tetragonal Y$_2$CoNiB$_2$N$_2$ [P$\bar{4}$m2, tetragonal] | DFT (r2SCAN) | G 115 GPa | modulus of elasticity 290 GPa | Poisson coefficient 0.26 | ρ 6.37 g/cm3 | incompressibility K 201 GPa | universal anisotropy factor A$_U$ 0.27
Ca4ZnHg3As4 [P1] | DFT (LDA) (remark: doubtful: it includes the strain energy of another functional's geometry) | formation energy from the elements -0.76 eV atom⁻¹